Calculated properties

DFT-r2SCAN predicts that Ce₂Ni₅B₄ [C2/m] has a ΔE_hull of 14 meV per atom, a cohesive energy of 5.58 eV atom⁻¹, a N(EF) of 0.69 per eV per atom, an unenhanced Sommerfeld coefficient γ of 17.8 mJ/(mol K²) and a theoretical density of 7.64 g/cc. PBEsol+DMFT predicts that Ti₃NiS₆ [R3̄] has an electronic heat capacity coefficient of 11.98 mJ/(mol K²). When Ni0.3333TiS2 (alloy) is measured, the Sommerfeld coefficient is 10 mJ/(mol K²). r²SCAN+rVV10 predicts that Ca3YSc3Te8 [R-3m] has a ΔE_hull of 43 meV per atom, a cohesive energy of 4.54 eV atom⁻¹, a N(EF) of 0.38 per eV per atom, an unenhanced Sommerfeld coefficient γ of 13.5 mJ/(mol K²), a theoretical density of 5.07 g/cc and a SOC-corrected formation energy of -1.623 eV atom⁻¹. DFT-r2SCAN gives 2H-LiNbS₂ a heat capacity at 50 K and constant volume of 8.0 J/(mol K), a heat capacity at 100 K and constant volume of 34.4 J/(mol K), a heat capacity at 200 K and constant volume of 72.0 J/(mol K), a heat capacity at 298 K and constant volume of 85.6 J/(mol K), a heat capacity at 600 K and constant volume of 96.0 J/(mol K) and a heat capacity at 1000 K and constant volume of 98.4 J/(mol K). DFT-r2SCAN gives PdCu₅Au₄ [P4/mmm] a ΔE_hull of 17 meV per atom, a cohesive energy of 3.80 eV atom⁻¹, a N(EF) of 0.27 per eV per atom, an unenhanced Sommerfeld coefficient γ of 6.4 mJ/(mol K²), a theoretical density of 14.12 g/cc and a SOC-corrected formation energy of -0.086 eV atom⁻¹. DFT-r2SCAN predicts that CaWB4 [P6/mmm] has a ΔE_hull of 83 meV per atom, a cohesive energy of 6.15 eV atom⁻¹, a N(EF) of 0.17 per eV per atom, an unenhanced Sommerfeld coefficient γ of 2.40 mJ/(mol K²), a theoretical density of 7.41 g/cc and a SOC-corrected formation energy of -0.335 eV atom⁻¹. PBEsol+DMFT gives Ni₃Sb [P6₃/mmc] (at 20 GPa) an electronic heat capacity coefficient of 9.228 mJ/(mol K²). r²SCAN, harmonic, at constant volume gives SrMo₂O₄(PO₄)₂ [P2₁/c] (element: Sr) a molar heat capacity at constant volume at 298 K (harmonic, r²SCAN) of 284 J/(mol K). DFT-r2SCAN predicts that Fe₅Pt₄ [I4/mmm] has a ΔE_hull of 61 meV per atom, a cohesive energy of 5.37 eV atom⁻¹, a N(EF) of 0.59 per eV per atom, an unenhanced Sommerfeld coefficient γ of 12.42 mJ/(mol K²), a theoretical density of 14.18 g/cc and a SOC-corrected formation energy of -0.238 eV atom⁻¹. DFT-r2SCAN predicts that PtIn3Ga [C2/m] has a ΔE_hull of 105 meV per atom, a cohesive energy of 3.42 eV atom⁻¹, a N(EF) of 0.36 per eV per atom, an unenhanced Sommerfeld coefficient γ of 4.25 mJ/(mol K²), a theoretical density of 8.94 g/cc and a SOC-corrected formation energy of -0.267 eV atom⁻¹. DFT-r2SCAN gives Ni₁₁As₈ [P4₁2₁2] a ΔE_hull of 0.0 meV per atom, a cohesive energy of 4.21 eV atom⁻¹, a N(EF) of 0.48 per eV per atom, an unenhanced Sommerfeld coefficient γ of 21.3 mJ/(mol K²) and a theoretical density of 8.16 g/cc. As measured, it has a density of 7.95 g/cm³ (maucherite). PBEsol, harmonic predicts that LuCo₂Tl [Pmma] has a top-to-bottom frequency ratio of the lowest-lying gap in the PBEsol phonon spectrum (1 when there is no gap) of 1, a PBEsol zero-point energy of 23.8 meV per atom and a PBEsol vibrational entropy S_vib at 298 K of 162.0 J/(mol K). DFT-r2SCAN gives Ca₃PdSi₃ [Cmcm] a ΔE_hull of 43 meV per atom, a cohesive energy of 4.14 eV atom⁻¹, a N(EF) of 0.29 per eV per atom, an unenhanced Sommerfeld coefficient γ of 4.83 mJ/(mol K²) and a theoretical density of 3.44 g/cc. PBEsol+DMFT predicts that YTiO₃ [R3c] has an electronic heat capacity coefficient of 47.660 mJ/(mol K²). DFT-r2SCAN gives Sr3Ir4In4 [I-43m] a ΔE_hull of 38 meV per atom, a cohesive energy of 4.40 eV atom⁻¹, a N(EF) of 0.62 per eV per atom, an unenhanced Sommerfeld coefficient γ of 16.2 mJ/(mol K²), a theoretical density of 9.13 g/cc and a SOC-corrected formation energy of -0.446 eV atom⁻¹. DFT-r2SCAN gives Pd₁₄PtZn [P4/mmm] a ΔE_hull of 3 meV per atom, a cohesive energy of 4.13 eV atom⁻¹, a N(EF) of 1.19 per eV per atom, an unenhanced Sommerfeld coefficient γ of 44.8 mJ/(mol K²), a theoretical density of 12.22 g/cc and a SOC-corrected formation energy of -0.099 eV atom⁻¹.